Task: estimate the HSE06 result for KPZn in P63/mmc, hexagonal.
Answer: computed least direct gap 1.77 eV

Task: estimate the r2SCAN result for the (001) facet of BaO5Sr2Ti in Immm, orthorhombic (Sr-terminated, with 2 O beneath).
Answer: surface energy 1.09 J/m2

Task: estimate the r2SCAN result for Ba2DyReO6 in Fm-3m.
Answer: states at the Fermi level 0.41 per eV per atom

Task: estimate the OFR2 result for KReBr6 in R-3 (remark: doubtful: it includes the strain energy of another functional's geometry).
Answer: energy of formation -0.86 eV/atom

Task: estimate the r2SCAN result for F7Na3Y in Cm, monoclinic.
Answer: magnetisation 0.078 T and spin polarisation at Fermi level -100 %

Task: estimate the r2SCAN result for Hf3ZrO8 in P-1.
Answer: isochoric specific heat at 298 K 0.299 J/(g K)

Q: What does r2SCAN+rVV10 give for Mg(0001) in contact with zinc blende-structured SiC(110)?
A: The spacing is 1.84 Å.

Q: What does r2SCAN give for Al6AsN3P2 in Pmm2, orthorhombic?
A: The volume is 12.4 Å³/atom.

Q: What does r2SCAN+rVV10 give for SrCa2InO in P4/mmm?
A: The colour CIELAB (L*) is 64, the colour CIELAB (a*) is -4, the colour CIELAB (b*) is -5 and the colour CIELAB (C*) is 6.

Task: estimate the r2SCAN result for the (10-10) surface of Ba5Er2Al2ZrO13 in P63/mmc (ending in Al2O (out of Ba3Er2Al2O3) over half a plane of O, Ba3Er2O2 (out of Ba3Er2Al2O3) and 4 O) (remark: 4f levels left out).
Answer: filled surface states above valence top 0.36 eV, empty surface states below conduction bottom 0.63 eV and tensile surface stress averaged over directions 0.8 N/m

Task: estimate the r2SCAN with spin–orbit coupling result for negative charge carriers (e⁻) in CsDyS2 in P63/mmc, hexagonal.
Answer: highest power factor over relaxation time (300 K) 11 ×10¹⁰ W/(m K² s), highest power factor over relaxation time (600 K) 30 ×10¹⁰ W/(m K² s) and highest power factor over relaxation time (900 K) 51 ×10¹⁰ W/(m K² s)

Q: What does PBEsol give for Hf4RhIn in P4/mmm (+2.4% biaxial strain in the (001) plane, other dimensions held) (remark: without LO-TO splitting)?
A: The top optical phonon is 161 cm-1.

Q: What does r2SCAN give for LaPd4Sn12 in Im-3, cubic?
A: The states at the Fermi level per eV per atom of its element (La 5d) is 0.45, the states at the Fermi level per eV per atom of its element (La 4f) is 0.27, the states at the Fermi level per eV per atom of its element (Pd 4d) is 0.089, the states at the Fermi level per eV per atom of its element (Sn 5s) is 0.049 and the states at the Fermi level per eV per atom of its element (Sn 5p) is 0.49.

Q: What does HSE06 give for SrMgF4 (strontium magnesium fluoride) in I41/a, tetragonal?
A: The lowest optical phonon at the zone centre (negative if imaginary) is 84.70 cm⁻¹.

Task: estimate the r2SCAN+rVV10 result for a tetragonal MoO2(101)/Nb2O5(100) stack.
Answer: shortest distance across 2.06 Å and interface dipole -1.84 eV

Q: What does r2SCAN give for Al2CuHf6 in P-62m, hexagonal?
A: The mean Bader charge (Hf) is 0.75 e, the mean Bader charge (Cu) is -1.90 e and the mean Bader charge (Al) is -1.30 e.

Q: What does HSE06 with spin–orbit coupling give for BaCuScTe3 in Cmcm, orthorhombic?
A: The undoped Seebeck coefficient with scattering by density of states (300 K) is 627 μV/K, the undoped Seebeck coefficient with scattering by density of states (600 K) is 275 μV/K and the undoped Seebeck coefficient with scattering by density of states (900 K) is 151 μV/K.

Task: estimate the r2SCAN+U result for NiO6PbSe2 in Cmc21, orthorhombic.
Answer: net moment 0.00 μB/atom

Task: estimate the r2SCAN+rVV10 with HSE06 band edges result for AlAs(110)/BaSrTi2O6(100) [perovskite (110)].
Answer: valence offset (film less substrate) 3.19 eV and conduction offset (film less substrate) 1.87 eV

Q: What does LDA give for Au3NbTa in Cmcm, orthorhombic?
A: The density of states within about 0.4 eV of the Fermi level is 0.710 states/eV per atom.

Q: What does r2SCAN give for a neutral tin vacancy (V_Sn) in CsKSnZn in Ama2, orthorhombic (32-atom simulation cell)?
A: The mean outward shift of the defect site's first shell of neighbours is -0.326 Å and the largest shift of a host atom is 0.666 Å.

Q: What does r2SCAN with spin–orbit coupling give for electrons in Mg2ZnF6 in Pnnm?
A: The Seebeck coefficient at 300 K (doping 1e+18 per cm³) is -418 μV/K, the Seebeck coefficient at 300 K (doping 1e+19 per cm³) is -226 μV/K and the Seebeck coefficient at 300 K (doping 1e+20 per cm³) is -75 μV/K.

Q: What does r2SCAN+rVV10 give for CoPtTe4 in C2/m, monoclinic?
A: The unscreened plasma energy of free electrons is 4.03 eV, the least unscreened plasma energy over polarisations is 3.13 eV, the lowest plasmon is 18.98 eV, the sunlight absorbed by an opaque piece is 43 %, the daylight through a 10 nm film is 20 % and the width of hyperbolic range is 0.00 eV.

Task: estimate the PET-OMAD-S (machine-learned potential) result for HfV2N2 in Immm.
Answer: energy of formation -1.33 eV/atom

Q: What does r2SCAN give for Heusler AlPd2Sc?
A: The interband ε2 (0.5 eV) is 32, the interband ε2 (0.75 eV) is 22, the interband ε2 (1 eV) is 25, the interband ε2 (1.25 eV) is 33, the interband ε2 (1.5 eV) is 11 and the interband ε2 (2 eV) is 5.0.

Task: estimate the r2SCAN+rVV10 result for antiperovskite Ba3OSn in Pm-3m, cubic.
Answer: shear modulus 29.1 GPa and Young's modulus 71 GPa

Task: estimate the r2SCAN with spin–orbit coupling result for CdP4 (cadmium tetraphosphide) in P21/c, monoclinic (remark: The undoped crystal's own electrons and holes change the coefficient by 10 μV/K or more up to 10¹⁹ per cm³ at 900 K, and the second set's often at heavier doping and lower temperature too. Those values hang on the gap, and on giving electrons and holes the same relaxation time. r2SCAN usually makes a gap too narrow. HSE06 gives these bands a gap of 1.03 eV).
Answer: undoped Seebeck coefficient (third, 300 K) -510 μV/K, undoped Seebeck coefficient (third, 600 K) 214 μV/K and undoped Seebeck coefficient (third, 900 K) 135 μV/K

Task: estimate the r2SCAN result for ClLaO4S in P21/c, monoclinic.
Answer: bulk modulus 54 GPa

Q: What does rVV10 give for OP2S2 in Cmc21, orthorhombic (fixed As2OS2 cell)?
A: The lowest optical phonon at the zone centre (negative if imaginary) is 58.73 cm⁻¹.

Q: What does r2SCAN give for Ba2O2Sb2Zn3 in I4/mmm, tetragonal?
A: The quadrupole coupling size (Sb) is 71.7 MHz, the highest NQR line (Sb) is 21.5 MHz, the field gradient Vzz (O) is 8.26 ×10²¹ V/m², the field gradient's asymmetry (O) is 0.35, the quadrupole coupling size (O) is 5.12 MHz and the highest NQR line (O) is 1.50 MHz.

Q: What does r2SCAN with HSE06 band edges give for a hydrogen interstitial (H_i) in perovskite bismuth indate in Pna21, orthorhombic (at the allowed chemical potentials that minimize its formation energy)?
A: The formation energy with Fermi level at valence band top (charge +1) is -1.32 eV and the formation energy with Fermi level at valence band top (charge -1) is 4.78 eV.

Task: estimate the r2SCAN+SOC result for a niobium substitutional on scandium (Nb_Sc) in Al8CoSc2 in P4/mmm, tetragonal (substitution level 1/8).
Answer: substitution energy 0.61 eV